First-principles data

| Compound | Space group | Theory | Result |
|---|---|---|---|
| ScAgSiSn | Pmmm | PET-OMat-S (machine-learned potential) | volume of the unit cell 77.92 Å³; number of formula units Z 1; volume per atom 19.48 Å³ |
| BaSrMg4N4 | P-3m1 | r²SCAN | volume of the unit cell (10 atoms) 150.1 Å³ |
| ZnNiH3 | Pm-3m | LDA | volume of the unit cell 34.06 Å³; number of atoms in the cell 5; volume per atom 6.811 Å³ |
| Mg3PAs | Cmme | PBEsol | volume of the unit cell (Z = 4) 447.2 Å³; volume per atom 22.36 Å³ |
| C14H18BrNO3S | P-1 | r²SCAN+rVV10 | volume of the unit cell 703.0 Å³; number of formula units Z 2 |
| Mg2TiSiN4 | Pm | r²SCAN | volume of the unit cell (8 atoms) 91.69 Å³; volume per atom 11.46 Å³ |
| Sc2In | P63/mmc | r²SCAN | volume of the unit cell 138.6 Å³; number of atoms in the cell 6; volume per atom 23.11 Å³ |
| La3Pd4 | R-3 | r²SCAN | volume of the unit cell (hexagonal axes) 987.4 Å³; number of atoms in the cell 42 |
| MgZnTe2 | R3m | SevenNet-l3i5 (machine-learned potential) | volume of the unit cell (hexagonal axes) 384.8 Å³; number of atoms in the cell 12; volume per atom 32.06 Å³ |
| ScHf6N | C2/c | r²SCAN | volume of the unit cell 644.5 Å³; number of atoms in the cell 32 |
| GeTi2SiSb2 | P-4m2 | PET-OMat-S (machine-learned potential) | volume of the unit cell 111.7 Å³; number of formula units Z 1 |
| LiN3 | R-3m | HSE06 | volume of the unit cell (hexagonal axes, Z = 3) 134.4 Å³; volume per atom 11.20 Å³ |
| B2 ScPt | Pm-3m | r²SCAN | volume of the unit cell 35.62 Å³; number of formula units Z 1; volume per atom 17.81 Å³ |
| Pb3Zn2Te5 | R-3m | PET-OMat-S (machine-learned potential) | volume of the unit cell (hexagonal axes, Z = 3) 919.8 Å³ |
| zinc-blende ZnO | - | r²SCAN | volume of the unit cell 94.37 Å³; number of atoms in the cell 8 |
| GaInSb2Te6 | Imm2 | HSE06 | volume of the unit cell 600.8 Å³; number of formula units Z 2 |
| ZrSn2 | Fddd | r²SCAN | volume of the unit cell (24 atoms) 547.2 Å³; volume per atom 22.80 Å³ |
| Ag2In2Se3S | Pm | OFR2 | volume of the unit cell 214.4 Å³; number of formula units Z 1 |
| In2GaAlSb2As2 | Pmm2 | RPBE | volume of the unit cell (8 atoms) 244.8 Å³ |
| ZrGe2SiO8 | Immm | rigid-ion Morse (force field) | volume of the unit cell (Z = 4) 478.1 Å³ |
| Cu6NbWTe8 | P-4m2 | r²SCAN+rVV10 | volume of the unit cell 405.6 Å³; number of formula units Z 1 |
| CsPdO6Br | P312 | r²SCAN | volume of the unit cell 148.6 Å³; number of atoms in the cell 9 |
| Ga2AlAsSb2 | I-4m2 | r²SCAN | volume of the unit cell 262.3 Å³; number of atoms in the cell 12 |
| Pb7Bi3O2 | I4/mmm | vdW-DF-C09 | volume of the unit cell (Z = 2) 675.0 Å³; volume per atom 28.13 Å³ |